Computed values

With HSE06 with spin-orbit coupling, we obtain for PdPtI<sub>8</sub> [Cmmm] an E<sub>g</sub> (HSE06+SOC) of 0.00 eV, a signed inversion gap at the HSE06 level (positive if normal, negative if inverted) of 0.09 eV and a topological gap (HSE06) of 0.00 eV. With HSE06 with spin-orbit coupling, we obtain for SrPb2As2 [R-3m] an E<sub>g</sub> (HSE06+SOC) of 0.16 eV, a signed inversion gap at the HSE06 level (positive if normal, negative if inverted) of -0.23 eV and a topological gap (HSE06) of 0.16 eV. With HSE06 with spin-orbit coupling, we obtain for Na<sub>2</sub>BaPb [F-43m] an E<sub>g</sub> (HSE06+SOC) of 0.00 eV and a signed inversion gap at the HSE06 level (positive if normal, negative if inverted) of -0.21 eV. Calculations on CsHgAs [P6<sub>3</sub>/mmc] with HSE06 with spin-orbit coupling yield an E<sub>g</sub> (HSE06+SOC) of 0.19 eV and a topological gap (HSE06) of 0.19 eV. With HSE06 with spin-orbit coupling, we obtain for Ca4Bi2Te3Cl2 [P-3m1] an E<sub>g</sub> (HSE06+SOC) of 0.50 eV and a topological gap (HSE06) of 0.50 eV.